Calculated properties

Q: What does GGA-PBEsol give for In5Sb3Te3 in #25?
A: The conventional cell volume (11 atoms) is 390.6 Å³ and the volume per atom is 35.51 Å³.